Calculated properties

Q: What does DFT-r2SCAN give for V on InAlAs2(110)?
A: The interface energy per unit area is 0.46 J m⁻².

Q: What does DFT-r2SCAN give for CaSc2SiN4 (Cmcm, No. 63)?
A: The m*h,∥c is 0.56 m₀, the effective mass of holes in the b direction is 0.59 m₀ and the a-axis hole effective mass is 1.6 m₀.

Q: What does DFT-r2SCAN give for Y6In2ON (Fm-3m, No. 225)?
A: The interband contribution to ε2 at 3 eV is 8.9 and the interband contribution to ε2 at 5 eV is 6.5.

Task: estimate the dielectric-dependent PBE0 result for a-Ho2O3 deposited on Ge7Sn (remark: a learned potential made the glass; this method failed its lab check; 4f levels left out).
Answer: computed Eg (insulator) 5.244 eV

Q: What does DFT-PBEsol give for BaPtGa (P-6m2)?
A: The computed electronic band gap is 0.0 eV.

Q: What does DFT-r2SCAN give for the tantalum aluminum silicide Ta4AlSi (I422, No. 97)?
A: The elastic constant C11 is 325 GPa, the elastic constant C12 is 173 GPa, the elastic constant C13 is 129 GPa, the elastic constant C33 is 370 GPa, the elastic constant C44 is 157 GPa and the elastic constant C66 is 136 GPa.

Q: What does r2SCAN+rVV10 give for the bismuth chromium selenide BiCrSe3 (P2_1/m, No. 11)?
A: The layer exfoliation energy is 18.0 meV/Å^2, the layer exfoliation energy (ΔE_exf) is 47 meV/atom and the interlayer binding energy for an energetically more favourable stacking is 18.5 meV/Å^2.

Q: What does DFT-r2SCAN give for the barium indium fluoride BaInF5 (Pmc2_1, No. 26)?
A: The E_hull is 32 meV/atom, the cohesive energy (E_coh) is 4.68 eV/atom and the density is 5.69 g/cm3.